{"formula": "Hf5W", "sg": "Cmmm, No. 65", "xc": "HISS", "unit cell volume (Z = 2) [Å³]": 258.8}